{"compound": "ordered SnSe₀.₅S₀.₅", "space_group": "R3m", "method": "r2SCAN+rVV10", "theoretical band gap with spin-orbit coupling [eV]": 0.00}
{"compound": "CaNiFeO₉P₂", "space_group": "Pnma", "method": "r2SCAN+U", "net moment [μB per atom]": 0.3}
{"compound": "La6YIn2", "space_group": "C2/m", "method": "r2SCAN", "remark": "metallic, and in good metals electrons carry most of the heat", "bulk over shear modulus": 1.83, "longitudinal sound speed [km/s]": 3.03, "transverse sound speed [km/s]": 1.70, "mean sound speed [km/s]": 1.90, "Debye temperature [K]": 176, "minimum lattice thermal conductivity [W/(m K)]": 0.35}
{"compound": "AlRu₄Ti₅", "space_group": "P4/mmm", "method": "r2SCAN", "energy of formation [eV per atom]": -0.7}
{"compound": "ordered In₀.₅Ga₀.₅Sb", "space_group": "I-42d", "method": "r2SCAN+SOC", "energy of formation [eV per atom]": -0.2}
{"compound": "C₄H₆O₂S₄", "space_group": "P-1", "method": "r2SCAN+rVV10", "energy above hull [meV/atom]": 158, "cohesive energy [eV/atom]": 4.21, "density [g/cm³]": 1.77}
{"compound": "Sn4SeS3", "space_group": "Pmn21", "system": "119Sn Mössbauer spectrum", "method": "r2SCAN+rVV10", "mean isomer shift against CaSnO3 or SnO2 [mm/s]": 3.41}
{"compound": "cubic scandium oxide", "space_group": "Ia-3", "system": "oxygen-site nitrogen complexed with scandium-site aluminum", "method": "HSE06", "remark": "Al_Sc–N_O(+5) can rearrange into a lower defect; the host may rearrange around Al_Sc–N_O(+5)", "transition level above valence band (+5/+4) [eV]": 0.26, "transition level below conduction band (+5/+4) [eV]": 5.44}
{"compound": "H₃₅N₂₉Si₃₆ glass (2.274 g/cm3)", "method": "r2SCAN+rVV10", "remark": "a learned potential made the glass", "pressure [GPa]": 3.0}
{"compound": "Hg₅Cu₄Mn", "space_group": "P4/mmm", "system": "(001) biaxial strain, ε = -2.4%", "method": "OFR2", "net moment [μB per atom]": 0.4}
{"compound": "RuO4", "space_group": "C2/c", "system": "-1% biaxial strain in the (001) plane", "method": "G0W0+BSE", "energy of the lowest bright exciton [eV]": 3.771}
{"compound": "TiAuGa", "space_group": "Cmcm", "method": "r2SCAN", "energy of formation [eV per atom]": -0.4}
{"compound": "TiPdGeSi", "space_group": "Pmn21", "method": "PBEsol", "density of states within about 0.2 eV of the Fermi level [states/eV per atom]": 0.481, "shear modulus (Hill average) [GPa]": 53.38, "Young's modulus (Hill average) [GPa]": 142.0, "Poisson's ratio (Hill average)": 0.330, "longitudinal speed of sound in a polycrystal [km/s]": 5.582, "transverse speed of sound in a polycrystal [km/s]": 2.810}
{"compound": "Ga₃Ni₂Dy", "space_group": "P6/mmm", "method": "r2SCAN", "electrons per atom (filled shells, Ga 4p)": 2.4, "band centre from the Fermi level (filled shells, Ga 4p) [eV]": -3.87}
{"compound": "CuP₄S₃Br", "space_group": "P-1", "method": "r2SCAN+rVV10", "energy of formation [eV per atom]": -0.3}
{"compound": "Li3PbBi3ZnCl16", "space_group": "P2", "method": "an optimally tuned hybrid (PBE-based)", "tuned share of exact exchange at short range [%]": 39.1, "spread of the Wannier function that it's tuned on [Å²]": 1.36}
{"compound": "calcium trisulfide (CaS₃)", "space_group": "Aea2", "method": "HSE06", "theoretical band gap [eV]": 1.9}
{"compound": "RuO₂(110)/single-layer PdS₂ contact", "method": "r2SCAN+rVV10 with HSE06 band edges", "remark": "this method failed a lab check: a barrier's change between two contacts, against spectra", "electron barrier [eV]": 1.206, "hole barrier [eV]": 1.031}
{"compound": "Sr6TeSe5", "space_group": "C2/m", "method": "HSE06", "electronic permittivity": 4.80, "refractive index": 2.19, "birefringence": 0.001, "reflectance below the gap": 0.139, "electronic polarisability [Å³ per formula unit]": 50.4}
{"compound": "Mn₆Li₅O₁₂", "space_group": "P1", "method": "r2SCAN+U", "volume [Å³ per atom]": 10}
{"compound": "strontium nitride bromide (Sr₂NBr)", "space_group": "R-3m", "system": "300 K", "method": "r2SCAN", "cubic forces at classical thermal displacements percent of harmonic": 17, "four phonon percent of heat carrying phonons scattering": 11, "tunnelling percent of conductivity": 4}
{"compound": "holmium oxysulfate (Ho₂O₂(SO₄))", "space_group": "C2/c", "method": "r2SCAN", "bulk modulus [GPa]": 140}
{"compound": "BaSeF6", "space_group": "R-3m", "method": "r2SCAN shifted to the HSE06 gap", "refractive index at long wavelengths": 1.69, "electronic permittivity": 2.85, "refractive index at 589 nm": 1.72, "birefringence at long wavelengths": 0.011, "birefringence at 589 nm": 0.006, "Abbe number": 32}
{"compound": "ordered Ga₀.₅Al₀.₅Sb", "space_group": "P-4m2", "system": "p-type conduction", "method": "HSE06+SOC", "Seebeck coefficient at 900 K (doping 1e+18 per cm³) [μV/K]": 519, "Seebeck coefficient at 900 K (doping 1e+19 per cm³) [μV/K]": 374, "Seebeck coefficient at 900 K (doping 1e+20 per cm³) [μV/K]": 193, "Seebeck coefficient at 900 K (doping 1e+21 per cm³) [μV/K]": 78}